First-principles data

Calculations on Au(110) [Fm-3m]/Sb<sub>2</sub>Se<sub>3</sub>(100) [Pnma] with r2SCAN+rVV10 (remark: this method failed a lab check: work of separation) yield an ideal work of separation of 0.84 J/m².

With r2SCAN+rVV10, we obtain for Y(0001)/SiC(110) (zinc blende structure) (remark: this method failed its lab check) an ideal work of separation of 3.73 J/m², a W<sub>adh</sub> (upper limit 2 × metal surface energy) of 2.42 J/m² and a contact angle (CA) of 0 deg.

Calculations on PbZrO<sub>3</sub>(100) [Pbam]/HgCdTe<sub>2</sub>(100) [P-4m2] [zincblende (110)] with r2SCAN+rVV10 yield an ideal work of separation of 0.343 J/m², a shortest interatomic distance across the interface of 2.22 Å and a dipole potential step across the interface of -0.539 eV.

Calculations on NbRh<sub>3</sub>(111) [Pm-3m]/ZrMo<sub>2</sub>(111) [Fd-3m] with r2SCAN+rVV10 yield an ideal work of separation of 5.33 J/m², a shortest interatomic distance across the interface of 2.64 Å and a Φ(film) − Φ(substrate) of 0.43 eV.

Calculations on PtF<sub>4</sub>(010) [Fdd2]/InSe(0001) [P6<sub>3</sub>/mmc] with r2SCAN+rVV10 yield an ideal work of separation of 0.433 J/m² and a shortest interatomic distance across the interface of 2.65 Å.

With r2SCAN+rVV10, we obtain for Ga<sub>2</sub>O<sub>3</sub>(01-12) [R-3c]/FeP<sub>2</sub>(010) [Pnnm] an ideal work of separation of 1.57 J/m², a shortest interatomic distance across the interface of 2.22 Å and a dipole potential step across the interface of -0.39 eV.

Calculations on BN(110) [F-43m]/Nb<sub>2</sub>O<sub>5</sub>(100) [C2/c] with r2SCAN+rVV10 yield an ideal work of separation of 1.10 J/m², a shortest interatomic distance across the interface of 1.47 Å and a dipole potential step across the interface of 0.93 eV.

With r2SCAN+rVV10, we obtain for Mg(10-11) [P6<sub>3</sub>/mmc]/MgO(100) [Fm-3m], lattice match 2 (remark: this method failed a lab check: work of separation) an ideal work of separation of 0.563 J/m².

With r2SCAN+rVV10, we obtain for P63/mmc Ti2AlC(0001) on Pnma GeSe(100) (remark: this method failed a lab check: work of separation) an ideal work of separation of 3.28 J/m².

Calculations on AlP(110) [F-43m]/ScAlN<sub>2</sub>(110) [Pmc2<sub>1</sub>] [wurtzite (10-10)] with r2SCAN+rVV10 yield an ideal work of separation of 1.55 J/m², a shortest interatomic distance across the interface of 1.89 Å and a dipole potential step across the interface of 2.44 eV.

Calculations on YGa<sub>2</sub>(10-11) [P6/mmm]/Ti<sub>2</sub>InN(0001) [P6<sub>3</sub>/mmc] with r2SCAN+rVV10 yield an ideal work of separation of 3.37 J/m², a shortest interatomic distance across the interface of 2.59 Å and a Φ(film) − Φ(substrate) of -0.72 eV.

With r2SCAN+rVV10, we obtain for Al(001)/LaOCl(001) (matlockite structure) (remark: this method failed a lab check: a work of adhesion's change between two substrates) an ideal work of separation of 0.26 J/m², a W<sub>adh</sub> (upper limit 2 × metal surface energy) of 0.26 J/m² and a contact angle (CA) of 142 deg.

With r2SCAN+rVV10, we obtain for Pm-3m LaZn(111) on R-3m NaRhO2(0001) (remark: this method failed a lab check: work of separation) an ideal work of separation of 1.37 J/m².

Calculations on SrAu<sub>2</sub>O<sub>4</sub>(112) [I4<sub>1</sub>/a]/SrMg<sub>2</sub>As<sub>2</sub>(10-11) [P-3m1] with r2SCAN+rVV10 yield an ideal work of separation of 2.44 J/m², a shortest interatomic distance across the interface of 1.84 Å and a dipole potential step across the interface of 2.10 eV.

With r2SCAN+rVV10, we obtain for F-43m BP(110) on R-3m Bi2Te3(0001) an ideal work of separation of 0.25 J/m², a shortest interatomic distance across the interface of 3.25 Å and a dipole potential step across the interface of 0.19 eV.

With r2SCAN+rVV10, we obtain for ScNi<sub>2</sub>(100) [Fd-3m]/AgCd<sub>2</sub>GaS<sub>4</sub>(100) [Pmn2<sub>1</sub>] (remark: this method failed a lab check: work of separation) an ideal work of separation of 2.63 J/m².